First-principles data

compound & space group & theory & distance between the two spins' valence tops [eV] & quasiparticle weight at valence top & quasiparticle weight at conduction bottom \\
\hline
IrCaF6 & R-3 & GW (G0W0@r2SCAN) & 0.31 & 0.77 & 0.76 \\